Computed values

RuTi2O6 (P312), -0.75% biaxial strain in the (0001) plane by HSE06 → theoretical band gap 0.00 eV